DFT results

[rVV10] 1T-SiTe₂ (P-3m1): unit-cell volume (3 atoms) = 86.14 Å³, volume per atom = 28.71 Å³
[GGA-PBE] rock-salt ZnO (Fm-3m): unit-cell volume (8 atoms) = 81.94 Å³
[r2SCAN+SOC] tetragonal BaAg₂GaSe₄ (I-42m): unit-cell volume = 417.2 Å³, number of atoms in the cell = 16
[MACE-MPA-0 (machine-learned potential)] monoclinic LiBiZrTiO₆ (Cm): unit-cell volume (Z = 2) = 308.9 Å³, volume per atom = 15.44 Å³
[GGA-PBEsol] cubic InGa₃N₄ (P-43m): unit-cell volume = 98.58 Å³, number of formula units Z = 1
[SOGGA] NbSe (P-6m2): unit-cell volume (2 atoms) = 34.17 Å³
[OFR2] tetragonal CoAlCu (I4mm): unit-cell volume (6 atoms) = 68.82 Å³
[PET-OMat-S (machine-learned potential)] monoclinic CdHgSb₂As₂ (Pm) (remark: doubtful: it relaxed to a cell whose proportions differ from the given one's by over 8%): unit-cell volume = 173.8 Å³, number of atoms in the cell = 6
[PET-OMAD-S (machine-learned potential)] rhombohedral GaAl₄P₂As₃ (R3m): unit-cell volume (hexagonal axes) = 655.1 Å³, number of formula units Z = 3, volume per atom = 21.84 Å³
[r²SCAN] tetragonal Ni₅Rh₂Ga (P4/mmm): unit-cell volume = 94.64 Å³, number of atoms in the cell = 8
[r²SCAN] tetragonal Li₃Pd₄As (I4/mmm): unit-cell volume = 213.9 Å³, number of atoms in the cell = 16
[HSE06+D3(BJ)] monoclinic ZrIBr (Cm): unit-cell volume = 331.1 Å³, number of atoms in the cell = 12, volume per atom = 27.60 Å³
[SG4] tetragonal CsClF (I4/mmm): unit-cell volume = 344.1 Å³, number of formula units Z = 4, volume per atom = 28.68 Å³
[PBE+D3(BJ)] trigonal ordered SnS₀.₂₅Se₁.₇₅ (P3m1): unit-cell volume (12 atoms) = 287.6 Å³
[GGA-PBE] cubic TlSnF₃ (Pm-3m): unit-cell volume = 104.7 Å³, number of formula units Z = 1
[PET-OMAD-S (machine-learned potential)] rhombohedral Ga₅Al₃Sb₈ (R3m): unit-cell volume (hexagonal axes) = 1380 Å³, number of formula units Z = 3
[r²SCAN] orthorhombic La₄InC (Cmcm): unit-cell volume = 737.8 Å³, number of atoms in the cell = 24
[AM05] Pb2InNbO6 (Amm2): unit-cell volume (Z = 2) = 289.7 Å³
[r²SCAN] C14 Laves phase KAu₂ (P6₃/mmc): unit-cell volume (12 atoms) = 273.2 Å³
[MACE-MPA-0+D3(BJ) (machine-learned potential)] wurtzite CdTe (P63mc): unit-cell volume = 140.6 Å³, number of atoms in the cell = 4, volume per atom = 35.15 Å³
[PET-MAD-S 1.6 (machine-learned potential)] Cs3KAu2P2 (Pm): unit-cell volume = 268.1 Å³, number of atoms in the cell = 8
[r²SCAN] rhombohedral Hf₃Zr₅N₈ (R-3m): unit-cell volume (hexagonal axes) = 570.2 Å³, number of formula units Z = 3, volume per atom = 11.88 Å³
[r²SCAN] trigonal YScTeO₆ (P-31c): unit-cell volume (18 atoms) = 232.2 Å³
[HSE] hexagonal Al₄Rh₂O₉ (P6₃22): unit-cell volume (Z = 2) = 285.0 Å³